DFT results

With EAM (force field), we obtain for FeNi2Au (space group R-3m) a volume of the conventional unit cell (hexagonal axes, Z = 3) of 155.0 Å³.

Calculations on Pb$_{7}$C$_{2}$ (space group P2$_{1}$/m, #11) with r²SCAN yield a volume of the conventional unit cell of 1494 Å³, a number of atoms in the cell of 54 and a volume per atom of 27.67 Å³.